half-Heusler TaIrGe by r²SCAN => cell volume V (Z = 4) 214.2 Å³
orthorhombic Ba₄Au₂BiP in Pmmm, orthorhombic by r²SCAN => cell volume V (8 atoms) 266.4 Å³, volume per atom 33.30 Å³
Cs2PaS3 in C2/m by r2SCAN+rVV10 => cell volume V 790.1 Å³, number of formula units Z 4, volume per atom 32.92 Å³
Heusler TiCo2Sn in Fm-3m by PET-OMat-S (machine-learned potential) => cell volume V (16 atoms) 225.3 Å³
orthorhombic CsTmCdTe₃ in Cmcm, orthorhombic by revTPSS => cell volume V 891.8 Å³, number of formula units Z 4
orthorhombic NbCoNi₂Si₅ in Imm2, orthorhombic by GFN1-xTB (tight binding) => cell volume V (Z = 2) 270.6 Å³, volume per atom 15.03 Å³
rhombohedral CdMgAl₃GaO₈ in R3m, rhombohedral by LDA => cell volume V (hexagonal axes) 421.4 Å³, number of formula units Z 3
monoclinic HgMg₂SeSTe in Cm, monoclinic by r²SCAN => cell volume V 1009 Å³, number of atoms in the cell 36
trigonal In₄GaB₃Sb₈ in P3m1, trigonal by GGA-PBEsol => cell volume V (16 atoms) 431.0 Å³
cubic Ba₂ScVO₆ in Fm3̄m, cubic by HSE => cell volume V 516.8 Å³, number of formula units Z 4, volume per atom 12.92 Å³
monoclinic Sr₁₁P₆O₂ in C2, monoclinic by r²SCAN => cell volume V 1071 Å³, number of formula units Z 2
cubic Ti in Im3̄m, cubic by SevenNet-0 (machine-learned potential) => cell volume V 34.39 Å³, number of atoms in the cell 2